formula	symmetry	functional	mean electron effective mass [m_e]
TlBiMg2O6	R3	r²SCAN	0.32